Ba2Si (Pnma), Si vacancy / r2SCAN with HSE06 band edges (remark: further charges may be stable) / trap level E$_{t}$ − E$_{v}$ (+2/+1) 0.29 eV / trap depth E$_{c}$ − E$_{t}$ (+2/+1) 0.01 eV / trap level E$_{t}$ − E$_{v}$ (+1/0) 0.30 eV / trap depth E$_{c}$ − E$_{t}$ (+1/0) 0.00 eV
TiHfN (No. 12) / DFT-r2SCAN / size of the Ti NMR quadrupolar coupling C$_{Q}$ 3.55 MHz / highest-frequency Ti NQR line 0.754 MHz / electric field gradient V$_{zz}$ at N -0.27 ×10²¹ V/m² / N quadrupolar asymmetry parameter η$_{Q}$ 0.62 / size of the N NMR quadrupolar coupling C$_{Q}$ 0.134 MHz / highest-frequency N NQR line 0.122 MHz
Sn$_{3}$PdIr$_{2}$Sc$_{3}$ (No. 189) / DFT-r2SCAN / bulk modulus K 135 GPa
CdSO4 (Cmcm), evaluated at temperature T = 300 K / DFT-r2SCAN / volumetric heat capacity at constant volume 2.11 MJ/(m³ K)